Calculated properties

orthorhombic Y3NbO7 [C222_1, #20]; DFT (r2SCAN); refractive index for polarisation parallel to the a-axis 2.105; refractive index for light polarized along the b axis 2.104; refractive index for polarisation parallel to the c-axis 2.063
SiSe [Cmc21]; r2SCAN and r2SCAN+rVV10; refractive index for polarisation parallel to the a-axis 2.884; refractive index for light polarized along the b axis 2.423; refractive index for polarisation parallel to the c-axis 2.957
hexagonal Rb2ThF6 [P-62m, #189]; DFT (r2SCAN); n_o 1.503; refractive index for polarisation parallel to the c-axis 1.533
C4H6FN3Zn [I-42d]; DFT (r2SCAN); n_o 1.605; refractive index for polarisation parallel to the c-axis 1.617
orthorhombic Ca2BiO2(AsO4) [Cmc2_1, #36]; DFT (r2SCAN); refractive index for polarisation parallel to the a-axis 1.834; refractive index for light polarized along the b axis 1.841; refractive index for polarisation parallel to the c-axis 1.965
hexagonal AlSe [P-6m2, #187]; DFT (r2SCAN); n_o 2.538; refractive index for polarisation parallel to the c-axis 2.224